Calculated properties

ZnAl2O4 (space group Cmcm) | DFT-r2SCAN | cell volume V: 241.9 Å³ | number of formula units Z: 4 | volume per atom: 8.639 Å³